formula & space group & functional & magnitude of C$_Q$(V) [MHz] & highest ν$_{NQR}$(V) [MHz] & hydrogen electric field gradient (V$_{zz}$) [×10²¹ V/m²] & quadrupole asymmetry parameter for hydrogen & magnitude of C$_Q$(H) [MHz] & highest ν$_{NQR}$(H) [MHz] \\
\hline
V$_2$HfH$_4$ & I4$_1$/a & r2SCAN & 7.38 & 1.58 & 0.23 & 0.44 & 0.016 & 0.014 \\